DFT results

ThFe2B2 [Fddd] was studied in r²SCAN, where its cell volume (40 atoms) equals 507.6 Å³. K3NaSn3Se8 [P4/nbm] was studied in r2SCAN+rVV10, where its volume of the unit cell (30 atoms) equals 899.7 Å³. Within r2SCAN+rVV10, Tl4Pm3YS8 [R-3m] is found to have a unit cell volume (hexagonal axes) of 1289 Å³ and a number of formula units Z of 3. Ba9SnO10 [P21] was studied in PBEsol, where its unit cell volume equals 818.8 Å³ and its number of atoms in the cell equals 40. YSc2AlN4 [Cm] was studied in PBEsol, where its cell volume equals 182.2 Å³, its number of atoms in the cell equals 16 and its volume per atom equals 11.39 Å³. Within r2SCAN+D3(BJ), Zn8S5Te3 [P3m1] is found to have a unit cell volume of 358.8 Å³, a number of formula units Z of 1 and a volume per atom of 22.43 Å³. cubic perovskite CsYbF3 was studied in r2SCAN+rVV10, where its unit-cell volume equals 94.95 Å³, its number of atoms in the cell equals 5 and its volume per atom equals 18.99 Å³. Within vdW-DF-cx, CsRbLa2O4 [P-6m2] is found to have a cell volume V of 160.5 Å³ and a number of formula units Z of 1. CaNi2Ga2 [I4/mmm] was studied in MACE-MPA-0 (machine-learned potential), where its unit cell volume (Z = 2) equals 171.0 Å³. Within PBEsol, HfTaW4C4 [P2/m] is found to have a unit cell volume of 119.4 Å³, a number of formula units Z of 1 and a volume per atom of 11.94 Å³. Within PBEsol, Au2Sn [I4/mmm] is found to have a unit cell volume (6 atoms) of 116.3 Å³. Within r²SCAN, Cu3Zn2O5 [C2] is found to have a cell volume of 1790 Å³ and a number of atoms in the cell of 160. Within PET-MAD-S 1.6 (machine-learned potential), wurtzite aluminium nitride [P63mc] is found to have a unit cell volume of 41.62 Å³, a number of atoms in the cell of 4 and a volume per atom of 10.41 Å³. Mg5In [P-62m] was studied in PBE, where its unit cell volume equals 137.8 Å³, its number of atoms in the cell equals 6 and its volume per atom equals 22.96 Å³. Within HSE06, GdO2 [C2/m] is found to have a conventional cell volume of 161.6 Å³ and a number of atoms in the cell of 12. Within r2SCAN+rVV10, C22H28MnN6O10S2 [P-1] is found to have a unit cell volume (69 atoms) of 663.1 Å³ and a volume per atom of 9.610 Å³.